Simulation summary

At the DFT-HSE06 level, an Ag-for-Pt substitution in PtCoO$_{2}$ delafossite (with 14.3% silver) shows an average DOS within approximately ±0.4 eV of the Fermi level of 0.049 states/eV per atom.
At the DFT-r2SCAN level, the (011) surface of SrErCuS3 (Cmcm) (ending in Cu over S, from the bulk band edges) (remark: 4f levels left out) shows a surface electron affinity (EA) of 3.9 eV.
At the r2SCAN+rVV10 level, a Pd(001)/Si$_{2}$N$_{2}$O(110) stack (remark: this method failed its lab check) shows a W$_{sep}$ of 2.00 J/m², an adhesion energy W$_{ad}$ (capped at twice the metal's surface energy) of 2.00 J/m² and a Young–Dupré contact angle of 93 °.
According to r2SCAN+rVV10, Si$_{0.63}$Al$_{0.17}$Ca$_{0.1}$Ge$_{0.1}$O$_{1.815}$ glass (remark: a learned potential made the glass) has an electronic dielectric constant of 2.38 and an ε(0) of 5.53.
At the DFT-r2SCAN level, TaNbCo2 (P21/m) shows a logarithmic derivative of the magnetic moment with respect to volume of 4.36 and an inverse volume compressibility of 203 GPa.
At the DFT-r2SCAN level, LiSr$_{2}$ReN$_{4}$ (No. 11) shows an electron effective mass in a direction tilted 7 degrees from the c axis of 0.55 m0, an electron effective mass along the b axis of 0.71 m0 and a CB effective mass m$_{e}$* at 7° from the a* direction of 2.2 m0.
According to DFT-r2SCAN, CaPt$_{2}$AlSn (No. 129) has an absorption cross section per particle volume (C$_{abs}$/V) for a small sphere immersed in water, 400 to 700 nm of 31 μm²/μm³ and an absorption cross section per particle volume (C$_{abs}$/V) for a small sphere immersed in water, 700 to 1350 nm of 4.7 μm²/μm³.
According to DFT (LDA), Sc$_{2}$AsS (No. 166) has an E$_{form}$ of -1.8 eV atom⁻¹.
At the r2SCAN+rVV10 level, Fr$_{2}$TiAs$_{2}$ (No. 72) shows a Ti 3d orbital occupancy per atom of 2.7, a centroid of the occupied Ti 3d PDOS (E$_{VBM}$ = 0) of -1.85 eV, an As 4s orbital occupancy per atom of 1.7, a centroid of the occupied As 4s PDOS (E$_{VBM}$ = 0) of -10.09 eV, an As 4p orbital occupancy per atom of 4.2 and a centroid of the occupied As 4p PDOS (E$_{VBM}$ = 0) of -1.83 eV.
According to r2SCAN+rVV10, Nb$_{3}$SbTe$_{3}$ (No. 176) (remark: metallic, and in good metals electrons carry most of the heat) has a Pugh ratio (K/G) of 1.72, a longitudinal wave speed c$_{L}$ of 4.18 km/s, a v$_{t}$ of 2.39 km/s, a Debye sound velocity v$_{D}$ of 2.66 km/s, a θ$_{Debye}$ of 268 K and a glass limit of κ$_{lat}$ of 0.57 W/mK.
According to DFT-r2SCAN, a Si self-interstitial in B20 cobalt monosilicide (remark: with the framework broken) has a binding energy for single-Si insertion of -6.27 eV.
At the r2SCAN+rVV10 level, P63/mmc Tc(0001) on Pm-3m SrMg(110) shows a W$_{sep}$ of 2.28 J/m², a shortest interfacial contact distance of 2.73 angstrom and a work function difference (Tc minus SrMg) of 1.83 eV.
At the DFT-r2SCAN level, a (100)-oriented HfTi$_{2}$Ga$_{2}$ surface (No. 127) (slab thickness = 14.4 Å) shows an average DOS within approximately ±0.2 eV of the Fermi level of 1.061 states/eV per atom.
At the r2SCAN+rVV10 level, KTl$_{2}$In$_{3}$Br$_{6}$ (No. 12) shows an average Bader volume per K atom of 21.1 Å³, an average Bader volume per Tl atom of 31.2 Å³, an average Bader volume per In atom of 29.8 Å³ and an average Bader volume per Br atom of 38.4 Å³.
According to DFT-r2SCAN, RbNa$_{6}$Hg$_{4}$ (No. 187) has a Rb 4p orbital occupancy per atom of 6.0, a band center ε_4p − E$_{F}$ of occupied Rb states of -13.00 eV, a Hg 5d orbital occupancy per atom of 10 and a band center ε_5d − E$_{F}$ of occupied Hg states of -7.54 eV.
At the DFT-PBEsol level, the (11-20) surface of CaCuSb (P63/mmc) (6.6 Å film) shows a surface electron affinity (EA) of 3.8 eV.